crystal & symmetry & theory & result \\
\hline
KLiI2 & P4/mmm & PBE & conventional cell volume (4 atoms) 153.0 Å³; volume per atom 38.25 Å³ \\
trigonal ordered Al$_{0.25}$Ga$_{0.75}$N & P3m1 & GFN1-xTB (tight binding) & conventional cell volume (8 atoms) 102.5 Å³ \\
TiCu2Pt & P4mm & MACE-MPA-0 (machine-learned potential) & conventional cell volume (Z = 1) 56.57 Å³; volume per atom 14.14 Å³ \\
monoclinic ordered In$_{0.25}$Al$_{0.75}$Sb & Cm & r2SCAN & conventional cell volume 492.4 Å³; number of atoms in the cell 16 \\
monoclinic BiNbO$_5$ & P2$_1$/c & r2SCAN & conventional cell volume 356.4 Å³; number of atoms in the cell 28; volume per atom 12.73 Å³ \\
monoclinic Ga$_2$GeTe$_4$ & C2/m & PBEsol & conventional cell volume (Z = 2) 385.6 Å³; volume per atom 27.55 Å³ \\
Nb2Au & I4/mcm & r2SCAN & conventional cell volume 220.1 Å³; number of formula units Z 4 \\
monoclinic ZrTiN$_2$O & C2/m & LDA & conventional cell volume (20 atoms) 233.9 Å³; volume per atom 11.69 Å³ \\
Ni3P2Se8 & P-3m1 & r2SCAN+rVV10 & conventional cell volume 307.8 Å³; number of formula units Z 1 \\
tetragonal Y$_5$GaSe$_4$ & I4/m & PET-OMAD-S (machine-learned potential) & conventional cell volume (20 atoms) 468.5 Å³ \\
orthorhombic GeH$_3$Br & Cmc2$_1$ & HSE06+D3 & conventional cell volume (Z = 4) 373.5 Å³; volume per atom 18.67 Å³ \\
triclinic Ti$_4$Sn$_{14}$IrTaO$_{40}$ & P$\bar{1}$ & r2SCANh & conventional cell volume 694.2 Å³; number of formula units Z 1 \\